Calculated properties

1. CaCuSn (space group Imm2): r2SCAN meta-GGA elastic constant (C44) 34.8 GPa, elastic constant (C55) 48.8 GPa, elastic constant (C66) 34.5 GPa
2. Ba₃NbAs₃O (space group Pnma): r2SCAN+rVV10 elastic constant (C44) 8.4 GPa, elastic constant (C55) 15.7 GPa, elastic constant (C66) 11.5 GPa
3. ordered YGa₀.₅Al₀.₅ (space group P2₁/m): r2SCAN meta-GGA elastic constant (C11) 136 GPa, elastic constant (C12) 35.3 GPa, elastic constant (C13) 41.0 GPa, elastic constant (C22) 118 GPa, elastic constant (C23) 52.0 GPa, elastic constant (C33) 105 GPa
4. ZnTiAs₂O₆ (space group Cm): r2SCAN meta-GGA elastic constant (C44) 17.1 GPa, elastic constant (C55) 15.3 GPa, elastic constant (C66) 34.1 GPa, elastic constant (C15) 13.8 GPa, elastic constant (C25) 11.1 GPa, elastic constant (C35) 15.5 GPa
5. Mn2SnSe4 (space group Pnma): r2SCAN+rVV10 elastic constant (C11) 78.5 GPa, elastic constant (C12) 35.4 GPa, elastic constant (C13) 31.9 GPa, elastic constant (C22) 77.2 GPa, elastic constant (C23) 31.0 GPa, elastic constant (C33) 118 GPa
6. Y₆NiSi₂S₁₄ (space group P3): r2SCAN and PBEsol+U elastic constant (C11) 127 GPa, elastic constant (C12) 43.3 GPa, elastic constant (C13) 59.1 GPa, elastic constant (C33) 78.4 GPa, elastic constant (C44) 43.7 GPa, elastic constant (C14) 2.0 GPa
7. LaYRhGe (space group Amm2): r2SCAN meta-GGA elastic constant (C11) 118 GPa, elastic constant (C12) 43.0 GPa, elastic constant (C13) 65.2 GPa, elastic constant (C22) 104 GPa, elastic constant (C23) 69.7 GPa, elastic constant (C33) 144 GPa
8. YAg(SeO₄)₂ (space group R3̄): r2SCAN meta-GGA elastic constant (C11) 60.7 GPa, elastic constant (C12) 40.8 GPa, elastic constant (C13) 25.4 GPa, elastic constant (C33) 47.4 GPa, elastic constant (C44) 21.8 GPa, elastic constant (C14) 2.2 GPa
9. ScHf2Co2 (space group P4/mbm): r2SCAN meta-GGA elastic constant (C11) 144 GPa, elastic constant (C12) 132 GPa, elastic constant (C13) 88.3 GPa, elastic constant (C33) 171 GPa, elastic constant (C44) 37.8 GPa, elastic constant (C66) 36.0 GPa
10. CaMnGe (space group P4/nmm): r2SCAN meta-GGA elastic constant (C11) 127 GPa, elastic constant (C12) 9.7 GPa, elastic constant (C13) 36.4 GPa, elastic constant (C33) 92.5 GPa, elastic constant (C44) 46.1 GPa, elastic constant (C66) 45.1 GPa
11. Cu₂CdSiTe₂S₂ (space group C2): r2SCAN meta-GGA elastic constant (C11) 98.3 GPa, elastic constant (C12) 53.0 GPa, elastic constant (C13) 41.5 GPa, elastic constant (C22) 89.5 GPa, elastic constant (C23) 55.4 GPa, elastic constant (C33) 97.9 GPa
12. MgNiCo₂O₆ (space group P1̄): r2SCAN+U elastic constant (C45) -1.0 GPa, elastic constant (C46) -3.2 GPa, elastic constant (C56) 19.4 GPa
13. In₅Se₅Cl (space group P2₁/m): r2SCAN+rVV10 elastic constant (C11) 67.2 GPa, elastic constant (C12) 24.7 GPa, elastic constant (C13) 25.0 GPa, elastic constant (C22) 71.5 GPa, elastic constant (C23) 28.2 GPa, elastic constant (C33) 46.4 GPa
14. ordered Zn₂Zr₀.₅Ti₀.₅O₄ (space group C2/m): r2SCAN meta-GGA elastic constant (C46) 14.7 GPa
15. tetragonal FeSi₂: r2SCAN meta-GGA elastic constant (C11) 345 GPa, elastic constant (C12) 88.5 GPa, elastic constant (C13) 110 GPa, elastic constant (C33) 495 GPa, elastic constant (C44) 139 GPa, elastic constant (C66) 137 GPa
16. Mn₂GeO₄ (space group Imma): r2SCAN+U elastic constant (C44) 58.2 GPa, elastic constant (C55) 63.1 GPa, elastic constant (C66) 55.7 GPa
17. Y₃CS₂ (space group C2/m): r2SCAN meta-GGA elastic constant (C44) 82.2 GPa, elastic constant (C55) 83.7 GPa, elastic constant (C66) 76.4 GPa, elastic constant (C15) -18.5 GPa, elastic constant (C25) 20.0 GPa, elastic constant (C35) 0.6 GPa
18. Y₄SnTe₂Se (space group P2/m): r2SCAN+rVV10 elastic constant (C11) 118 GPa, elastic constant (C12) 34.5 GPa, elastic constant (C13) 49.6 GPa, elastic constant (C22) 116 GPa, elastic constant (C23) 49.6 GPa, elastic constant (C33) 101 GPa
19. Y₃Mg₃AgZn₂ (space group P6̄2m): r2SCAN meta-GGA elastic constant (C11) 93.5 GPa, elastic constant (C12) 33.7 GPa, elastic constant (C13) 53.5 GPa, elastic constant (C33) 71.4 GPa, elastic constant (C44) 52.0 GPa
20. C₁₂H₁₂FNO₃ (space group P1̄): r2SCAN+rVV10 elastic constant (C45) 1.5 GPa, elastic constant (C46) 0.3 GPa, elastic constant (C56) 6.1 GPa
21. HfTiMnIn (space group P4mm): r2SCAN meta-GGA elastic constant (C11) 143 GPa, elastic constant (C12) 53.4 GPa, elastic constant (C13) 74.7 GPa, elastic constant (C33) 157 GPa, elastic constant (C44) 53.5 GPa, elastic constant (C66) 66.3 GPa
22. MgMn3Fe3P4 (space group P-6m2): r2SCAN meta-GGA elastic constant (C11) 315 GPa, elastic constant (C12) 124 GPa, elastic constant (C13) 113 GPa, elastic constant (C33) 244 GPa, elastic constant (C44) 99.1 GPa
23. PtGaF₆ (space group P1̄): r2SCAN meta-GGA elastic constant (C24) -24.2 GPa, elastic constant (C25) 15.5 GPa, elastic constant (C26) -4.7 GPa, elastic constant (C34) 6.5 GPa, elastic constant (C35) -8.6 GPa, elastic constant (C36) -6.4 GPa
24. Y₆GeC₂S₃ (space group C2/m): r2SCAN meta-GGA elastic constant (C44) 87.4 GPa, elastic constant (C55) 65.7 GPa, elastic constant (C66) 58.0 GPa, elastic constant (C15) 10.4 GPa, elastic constant (C25) -3.4 GPa, elastic constant (C35) -2.4 GPa
25. SrRhZn3 (space group C2/m): r2SCAN meta-GGA elastic constant (C11) 78.6 GPa, elastic constant (C12) 34.1 GPa, elastic constant (C13) 39.9 GPa, elastic constant (C22) 130 GPa, elastic constant (C23) 65.1 GPa, elastic constant (C33) 132 GPa
26. Ca₅Pt₃ (space group I4/mcm): r2SCAN meta-GGA (remark: elastically unstable) elastic constant (C11) 105 GPa, elastic constant (C12) 44.3 GPa, elastic constant (C13) 32.6 GPa, elastic constant (C33) 74.6 GPa, elastic constant (C44) -7.9 GPa, elastic constant (C66) 33.9 GPa
27. C₆H₄N₂O₇U (space group C2): r2SCAN+rVV10 elastic constant (C46) -4.0 GPa
28. YZrCo₂ (space group P4/mmm): r2SCAN meta-GGA elastic constant (C11) 192 GPa, elastic constant (C12) 44.0 GPa, elastic constant (C13) 57.6 GPa, elastic constant (C33) 203 GPa, elastic constant (C44) 50.8 GPa, elastic constant (C66) 54.5 GPa
29. Ca4Zn3In (space group I4/mmm): r2SCAN meta-GGA elastic constant (C11) 77.2 GPa, elastic constant (C12) 3.3 GPa, elastic constant (C13) 28.8 GPa, elastic constant (C33) 54.9 GPa, elastic constant (C44) 35.0 GPa, elastic constant (C66) 11.8 GPa
30. CoMn₂O₆ (space group C2/m): r2SCAN+U+rVV10 elastic constant (C46) 59.7 GPa
31. BiCoFeO5 (space group Pbam): r2SCAN+U elastic constant (C11) 190 GPa, elastic constant (C12) 122 GPa, elastic constant (C13) 104 GPa, elastic constant (C22) 335 GPa, elastic constant (C23) 131 GPa, elastic constant (C33) 304 GPa
32. CdZnS2 (space group Pmn21): r2SCAN meta-GGA elastic constant (C11) 98.8 GPa, elastic constant (C12) 55.7 GPa, elastic constant (C13) 43.0 GPa, elastic constant (C22) 108 GPa, elastic constant (C23) 47.1 GPa, elastic constant (C33) 111 GPa